First-principles data

1. red copper oxide (No. 224): r2SCAN+rVV10 magnetic moment 0.00 μB per atom
2. Ge$_9$Te (No. 36): rev-vdW-DF2 barrier to sliding 2.40 meV/Å², barrier to sliding, at the harder gap if there are two 2.40 meV/Å²
3. PrAgSn (No. 186): HSE06 undoped conductivity over relaxation time (a, 300 K) 70 ×10¹⁸ per Ω m s, undoped conductivity over relaxation time (a, 600 K) 71 ×10¹⁸ per Ω m s, undoped conductivity over relaxation time (a, 900 K) 72 ×10¹⁸ per Ω m s, undoped conductivity over relaxation time (c, 300 K) 25 ×10¹⁸ per Ω m s, undoped conductivity over relaxation time (c, 600 K) 27 ×10¹⁸ per Ω m s, undoped conductivity over relaxation time (c, 900 K) 30 ×10¹⁸ per Ω m s
4. double perovskite Y2NiRuO6: r2SCAN+U magnetic moment 0.00 μB per atom
5. Sr$_2$IrPd$_3$Sb$_4$ (No. 115): r2SCAN absorption of a small sphere in water (400 to 700 nm) 28 μm²/μm³, absorption of a small sphere in water (700 to 1350 nm) 6.2 μm²/μm³
6. RuCo$_7$ (No. 187): HSE06 (remark: doubtful: the run may have ended in a false, metastable or unconverged electronic or spin state) formation energy -0.05 eV per atom
7. YAg on CdTe(001): r2SCAN with HSE06 band edges (remark: this method failed its lab check) electron barrier 0.03 eV, hole barrier 1.21 eV
8. Sc$_4$RhAl$_3$ (No. 123): r2SCAN resistivity times mean free path along worst axis 31.9 ×10⁻¹⁶ Ω m²
9. BaLu$_3$ (No. 123), at the lattice parameters of BaLa$_3$: r2SCAN density of states within about 0.2 eV of the Fermi level 2.023 states/eV per atom, mean Fermi velocity 1.669 10⁵ m/s, Drude plasma energy (mean over directions) 2.456 eV, Drude plasma energy (in the basal plane) 2.740 eV, Drude plasma energy (along c) 1.753 eV, resistivity times mean free path, ρλ (mean over directions) 17.73 10⁻¹⁶ Ω m²
10. BaAgAl (C2/m): r2SCAN plasma frequency 2.92 eV, rms Fermi velocity 3.94 ×10⁵ m/s, resistivity times mean free path 24.2 ×10⁻¹⁶ Ω m², lowest plasma frequency 2.32 eV, highest plasma frequency 3.39 eV, resistivity times mean free path along best axis 19.0 ×10⁻¹⁶ Ω m²
11. Yb$_2$MgS$_4$ thiospinel: r2SCAN mean Bader charge (Yb) 1.88 e, mean Bader charge (Mg) 1.69 e, mean Bader charge (S) -1.36 e
12. barium hexaselenodiphosphate(IV) (No. 14), at T = 300 K: r2SCAN+rVV10 median free path (heat carriers) 30 nm, median speed (heat carriers) 1.6 km/s, median lifetime (heat carriers) 16 ps